Within r²SCAN, ScMgAu4 in P4/mmm is found to have a ρ of 13.15 g/cm³, an energy relative to the most stable decomposition products of 28 meV/atom, a cohesive energy (E_coh) of 3.88 eV/atom and a Fermi-level density of states of 0.44 per eV per atom. In the lab, Bi2Te3 (R-3m) shows a density of 7.73 g/cm³ (tetradymite) and a cohesive energy of 2.34 eV per atom (heats of formation). Bi2Te3 in R-3m was studied in GGA-PBE, where its ρ equals 7.20 g/cm³, its energy relative to the most stable decomposition products equals -61 meV/atom and its cohesive energy (E_coh) equals 2.70 eV/atom. Within r²SCAN, CsYCdTe3 in R3m is found to have a ρ of 5.16 g/cm³, an energy relative to the most stable decomposition products of 38 meV/atom and a cohesive energy (E_coh) of 3.40 eV/atom. Within r2SCAN+U, Mn3F10 in P-1 is found to have a ρ of 3.41 g/cm³ and an energy relative to the most stable decomposition products of 27 meV/atom.